DFT results

[r2SCAN+SOC] YHf2N3 in P-3m1: unit cell volume = 74.46 Å³, number of formula units Z = 1
[HSE06] monoclinic CaTaSbO6 in P2/c: unit cell volume (18 atoms) = 241.6 Å³, volume per atom = 13.42 Å³
[rev-vdW-DF2] LuHBr2 in P63/mmc: unit cell volume (8 atoms) = 167.5 Å³
[PBE] trigonal ErCo8Al3 in P3m1: unit cell volume = 154.3 Å³, number of formula units Z = 1